Calculated properties

r2SCAN gives monoclinic Cu2ZrSe2S (space group C2/m, no. 12) a volume of the unit cell (24 atoms) of 493.0 Å³. PBEsol gives tetragonal MgCdSi2As4 (space group I-4, no. 82) a unit cell volume of 376.9 Å³, a number of atoms in the cell of 16 and a volume per atom of 23.55 Å³. PBE predicts that trigonal La3FeAl2O9 (space group P-3m1, no. 164) has a volume of the unit cell (Z = 1) of 173.2 Å³. BLYP predicts that tetragonal Cd3Hg2Se5 (space group I-4m2, no. 119) has a conventional cell volume of 647.4 Å³ and a number of formula units Z of 2. PET-OMAD-S+D3(BJ) (machine-learned potential) predicts that rhombohedral BiSb3Se4Te2 (space group R3m, no. 160) has a unit cell volume (hexagonal axes, 30 atoms) of 805.1 Å³. HSE06 predicts that orthorhombic In3GaP2As2 (space group Amm2, no. 38) has a unit cell volume (16 atoms) of 410.6 Å³ and a volume per atom of 25.66 Å³. EAM (force field) gives tetragonal Ta2CoCu (space group P4/mmm, no. 123) (remark: doubtful: it relaxed to a cell whose proportions differ from the given one's by over 8%) a cell volume (Z = 1) of 56.42 Å³. r2SCAN predicts that orthorhombic K2NaBr3 (space group Immm, no. 71) has a unit cell volume (Z = 2) of 394.0 Å³. vdW-DF2 predicts that tetragonal YRhAs (space group I4_1md, no. 109) has a cell volume of 263.4 Å³ and a number of atoms in the cell of 12. r2SCAN gives tetragonal GeS2 (space group P4_2/nmc, no. 137) a unit cell volume of 139.5 Å³ and a number of atoms in the cell of 6. PBEsol gives double perovskite Ba2YSbO6 a unit cell volume of 592.2 Å³ and a number of atoms in the cell of 40. revPBE gives cubic ZnCr2O4 (space group Fd-3m, no. 227) a unit-cell volume of 602.0 Å³ and a number of atoms in the cell of 56. r2SCAN+U gives rhombohedral NiPdF6 (space group R-3, no. 148) a unit cell volume (hexagonal axes, Z = 3) of 281.3 Å³. r2SCAN predicts that rhombohedral RaGeO3 (space group R-3m, no. 166) has a cell volume (hexagonal axes) of 618.3 Å³ and a number of formula units Z of 9. r2SCAN+rVV10 gives orthorhombic RbNa2Nb3O9 (space group Amm2, no. 38) a unit-cell volume (Z = 2) of 381.0 Å³. r2SCAN gives orthorhombic Au3SnBi2 (space group Fmmm, no. 69) a unit cell volume (Z = 4) of 594.8 Å³ and a volume per atom of 24.78 Å³.